DFT (r2SCAN) gives Ba2Ti2Te5 in P-1 a net magnetization of 0.0 Bohr magnetons per atom.
r2SCAN+rVV10 gives MgCdGeTe4 in #82 a net magnetization of 0.0 Bohr magnetons per atom.
DFT (r2SCAN) predicts that TiCuSi in #62 has a net magnetization of 0.0 Bohr magnetons per atom.
r2SCAN-L gives Co4Ag3Al in Cm (spins ferromagnetic) a net magnetization of 0.8 Bohr magnetons per atom.